Computed values

Crystal  Space group  Case  Theory  Remark  Result  measured
Ru(0001)/MoO₃(100) (molybdite structure) interface  -  -  r²SCAN+rVV10 with HSE06 band edges  -  n-type barrier height 0.404 eV  -
Ba₂Ca₂SbTe₂Cl  I4/mmm  -  HSE  -  formation energy per atom -1.78 eV atom⁻¹  -
MgW2Ir3  P4/mmm  -  r²SCAN  -  tungsten 5d occupation number per atom 4.9; occupied W 5d band centre relative to E_F -3.28 eV; iridium 5d occupation number per atom 8.0; occupied Ir 5d band centre relative to E_F -3.29 eV  -
MgCd₄HgS₆  Cm  neutral sulfur vacancy defect (site 6 of 6), 36-atom supercell  HSE  -  average nearest-neighbor outward relaxation at the defect site -0.278 Å; maximum atomic displacement in the host lattice 0.555 Å  -
Zr3Al4C6  R-3m  -  r²SCAN  -  absorptive part ε_2 of the interband dielectric function averaged from 800 to 2500 nm 12  -
infinite-layer LaNiO₂  -  -  GGA-PBEsol  without LO-TO splitting  highest optical phonon frequency at Γ 543 1/cm  -
PbS  P21/m  -  r²SCAN  -  electronic band gap at the r2SCAN level without SOC 0.96 eV  PbS (phase not stated): band gap = 0.41 eV (bulk crystal)
Cs₆TeSO₈F₂  F4̄3m  -3% isotropic strain within the (111) plane  PET-OMAD-S (machine-learned potential)  -  elastic strain energy 5.823 meV atom⁻¹; avg. in-plane stress (+ = tension) -1.368 GPa  -
TlHf₂BTe₂  P3̄m1  -  r²SCAN+rVV10  -  computed energy band gap 0.00 eV  -
Mg₁₅Si  P6̄m2  -  r²SCAN  -  rms displacement of Mg along c at 298 K 0.121 Å; u_rms of Mg perpendicular to c at 298 K 0.122 Å; rms displacement of Si along c at 298 K 0.155 Å; u_rms of Si perpendicular to c at 298 K 0.144 Å  -
double perovskite Ba₂CoWO₆  -  -  r²SCAN+U  -  shear modulus μ 67.7 GPa; E-modulus 175 GPa; lateral contraction ratio ν 0.29; mass per unit volume 7.59 g/cm^3; bulk modulus under hydrostatic loading 141 GPa; universal anisotropy index A^U 0.57  -
Tl₃ErSc₂Te₆  C2/m  -  r²SCAN+rVV10  -  effective mass of holes along c* 0.13 m_e; hole effective mass along the a axis 0.28 m_e; effective hole mass parallel to b 0.28 m_e  -
Sr₄Bi₂O  I4mm  tin at the bismuth position  the study of a defect (r²SCAN+rVV10, along one configuration coordinate)  -  FWHM of the defect emission band at 300 K 0.26 eV; total Huang-Rhys (HR) factor of the defect centre 10.5  -
Nb₂VAu  P4/mmm  -  r²SCAN  -  shear modulus μ 36.0 GPa; E-modulus 102 GPa; lateral contraction ratio ν 0.41; mass per unit volume 10.8 g/cm^3; bulk modulus under hydrostatic loading 185 GPa; universal anisotropy index A^U 0.49  -
ZrGe₂ (zirconium digermanide)  Cmcm  -  r²SCAN  -  V_zz(Zr) -1.70 ×10²¹ V/m²; zirconium electric field gradient (EFG) asymmetry parameter 0.32; magnitude of e²qQ/h at the Zr site 7.24 MHz; maximum zirconium nuclear quadrupole resonance (NQR) frequency 2.13 MHz  -
Ca₂Ru₃O₈  C2/m  99Ru Mössbauer spectrum  r²SCAN  -  average isomer shift relative to Ru metal -0.26 mm/s  -
Tl4Mg3Cl10  I4/mmm  -  r²SCAN+rVV10 shifted to the HSE06 gap  -  optical absorption edge at 1 μm⁻¹ (direct transitions only) 5.10 eV; computed energy difference ΔE (absorption onset minus band gap) 0.01 eV; optical absorption edge at 10 μm⁻¹ (direct transitions only) 5.47 eV; absorption coefficient at 589 nm from direct transitions 0.00 per μm; theoretical maximum power conversion efficiency of a 0.5 μm thick solar cell from direct absorption 0.0 %  -
LaInS₃  Pnma  sulfur antisite on the indium site, growth conditions most conducive to defect formation  r²SCAN with HSE06 band edges  further charges may be stable  ΔE_f(q = +3) with the Fermi energy at the VBM 1.05 eV; ΔE_f(q = +2) with the Fermi energy at the VBM 0.46 eV; ΔE_f(q = +1) with the Fermi energy at the VBM 0.64 eV  -
VWCrRh9  R3m  -  r²SCAN+SOC  -  magnetization due to electron spin 0.12 T  -
RbMo₃Te₃  P6₃/m  -  r²SCAN+rVV10  -  average Rb Bader charge 0.79 e; average Mo Bader charge 0.48 e; average Te Bader charge -0.74 e  -
HfMn₁₀Si₂  Cmcm  -  r²SCAN  -  formation energy per atom -0.17 eV atom⁻¹  -
P2O3  P21  -  r²SCAN+rVV10  -  elastic stiffness constant C46 3.7 GPa  -
Mg₂ZrRh₄Ga  P4/mmm  -  r²SCAN  -  plasma frequency 4.00 eV; v_F,rms 6.25 ×10⁵ m/s; resistivity–mean free path product (ρλ) 21.6 ×10⁻¹⁶ Ω m²; lowest plasma frequency ω_p 3.92 eV; ω_p,max 4.16 eV; resistivity × MFP along the best axis 19.6 ×10⁻¹⁶ Ω m²  -
6H-SrIrO3  C2/c  Ir and Sr on each other's sites, charge: 0  r²SCAN  ends as another defect, in which an exchanged atom lies far from the site that it was given  energy required to interchange two atoms on nearby lattice sites 4.30 eV  -